First-principles data

compound, symmetry, method, result, measured
PZT 50/50, "P4mm, no. 99", r2SCAN + spin-orbit coupling, VB spin splitting 1 meV; valence-band spin-splitting constant 0.07 eV Å; conduction-band spin splitting 18 meV; conduction-band spin-splitting coefficient α 0.41 eV Å, -
Li3Ag3ZnF8 (lithium silver zinc fluoride), "R-3m, no. 166", r²SCAN, atomic volume 11.7 Å³ per atom, -
Ta2GaC, R-3m, r²SCAN, rigidity modulus 66.3 GPa; Young's modulus E 179 GPa; Poisson's ratio (μ) 0.35; density 12.8 g/cc; bulk modulus 195 GPa; universal anisotropy factor A_U 1.4, Ta2GaC (P63/mmc): density 13.05 g/cm³ (theoretical density from lattice parameters)
SrNi5Si3 (strontium nickel silicide), "Cmcm, no. 63", r²SCAN, "ε″ (interband, 3 eV) 8.8; ε″ (interband, 5 eV) 6.0", -